Calculated properties

Compound & Symmetry & lab value & Functional & Double refraction & Refractive index \\
\hline
stannite CuInS₄Zn₂ & - & - & r2SCAN, of the electrons alone, at long wavelengths & 0.027 & 2.564 \\
Li₅Nb₅O₁₈W & P3, no. 143 & - & r2SCANh, of the electrons alone, at long wavelengths & 0.056 & 2.201 \\
MgGa2SnN4 & I-42m & - & r2SCAN, of the electrons alone, at long wavelengths & 0.037 & 2.393 \\
CCdN₂ & R-3m, no. 166 & - & HSEsol, of the electrons alone, at long wavelengths & 0.635 & 2.014 \\
xenotime O₄PY & I4₁/amd, no. 141 & size of the birefringence = 0.096 (xenotime), refractive index = 1.72 & r2SCAN0, of the electrons alone, at long wavelengths & 0.088 & 1.707 \\
LiLuO₂ & I4₁/amd, no. 141 & - & HSE06, of the electrons alone, at long wavelengths & 0.015 & 1.854 \\